Within rSCAN, tetragonal Al5Cu4Mn [P4/mmm] (remark: another spin order may be lower) is found to have a net moment of 2.32 μB/formula unit.